Computed values

| Crystal | Theory | Result |
|---|---|---|
| Cmcm ZrSi2(001) on I4/mcm TiSb2(110) | r2SCAN+rVV10 | work of separation 2.03 J/m²; shortest distance across 2.50 Å; contact potential -0.601 eV |
| KI(110) on KSmS₂(0001), coincidence cell 3 | r2SCAN+rVV10 | work of separation 0.383 J/m²; shortest distance across 3.13 Å; interface dipole 2.63 eV |
| Ca₂ZnN₂(001) on ZnSe(100) | r2SCAN+rVV10 | work of separation 1.09 J/m²; shortest distance across 1.93 Å; interface dipole -2.52 eV |
| Ti₃AlN(111) on Au(111) | r2SCAN+rVV10 | work of separation 4.12 J/m²; shortest distance across 2.69 Å; contact potential -0.53 eV |